{"compound": "C14H18CuMo4N10O13", "space_group": "P-1", "method": "DFT-HSE06", "largest magnitude of the magnetisation integrated over one Cu-centred atomic sphere [μB]": 0.76}
{"compound": "SrFe3O(PO4)3", "space_group": "P21/m", "method": "DFT-HSE06", "largest magnitude of the magnetisation integrated over one Fe-centred atomic sphere [μB]": 4.07, "largest magnitude of the magnetisation integrated over one O-centred atomic sphere [μB]": 0.13}
{"compound": "Cs3CuF7", "space_group": "P4/mbm", "method": "DFT-HSE06", "largest magnitude of the magnetisation integrated over one Cu-centred atomic sphere [μB]": 0.54, "largest magnitude of the magnetisation integrated over one F-centred atomic sphere [μB]": 0.14}
{"compound": "calcium yttrium rhodium oxide (CaY2RhO6)", "space_group": "P21/c", "method": "DFT-HSE06", "largest magnitude of the magnetisation integrated over one Rh-centred atomic sphere [μB]": 0.59}
{"compound": "copper magnesium chloride (CuMgCl4)", "space_group": "P21/c", "method": "DFT-HSE06", "largest magnitude of the magnetisation integrated over one Cu-centred atomic sphere [μB]": 0.67}
{"compound": "barium calcium platinum oxide (Ba2CaPtO6)", "space_group": "Fm-3m", "method": "DFT-HSE06", "largest magnitude of the magnetisation integrated over one Pt-centred atomic sphere [μB]": 0.69, "largest magnitude of the magnetisation integrated over one O-centred atomic sphere [μB]": 0.16}
{"compound": "calcium silver nickel oxide (CaAg3Ni4O12)", "space_group": "Im-3", "method": "DFT-HSE06", "largest magnitude of the magnetisation integrated over one Ni-centred atomic sphere [μB]": 1.05, "largest magnitude of the magnetisation integrated over one O-centred atomic sphere [μB]": 0.11}
{"compound": "Tl2MnBr4Cl", "space_group": "P4/mmm", "method": "DFT-HSE06", "largest magnitude of the magnetisation integrated over one Mn-centred atomic sphere [μB]": 3.99}
{"compound": "nickel titanium tantalum oxide (NiTiTaO6)", "space_group": "P42nm", "method": "DFT-HSE06", "largest magnitude of the magnetisation integrated over one Ni-centred atomic sphere [μB]": 0.93}
{"compound": "bismuth manganese protactinium oxide (BiMn2PaO8)", "space_group": "I-4m2", "method": "DFT-HSE06", "largest magnitude of the magnetisation integrated over one Mn-centred atomic sphere [μB]": 2.46}
{"compound": "WTeCl9", "space_group": "P-1", "method": "DFT-HSE06", "largest magnitude of the magnetisation integrated over one W-centred atomic sphere [μB]": 0.57}
{"compound": "AgMnVO4", "space_group": "Pnma", "method": "DFT-HSE06", "largest magnitude of the magnetisation integrated over one Mn-centred atomic sphere [μB]": 4.17}
{"compound": "Ba3LaPt2O9", "space_group": "C2/c", "method": "DFT-HSE06", "largest magnitude of the magnetisation integrated over one Pt-centred atomic sphere [μB]": 0.19, "largest magnitude of the magnetisation integrated over one O-centred atomic sphere [μB]": 0.10}
{"compound": "rubidium chromium bromide (Rb3CrBr6)", "space_group": "R-3c", "method": "DFT-HSE06", "largest magnitude of the magnetisation integrated over one Cr-centred atomic sphere [μB]": 2.94}
{"compound": "TlCu4F7", "space_group": "Immm", "method": "DFT-HSE06", "largest magnitude of the magnetisation integrated over one Cu-centred atomic sphere [μB]": 0.46}
{"compound": "SrLa2Mn3O9", "space_group": "P-3m1", "method": "DFT-HSE06", "largest magnitude of the magnetisation integrated over one Mn-centred atomic sphere [μB]": 3.26}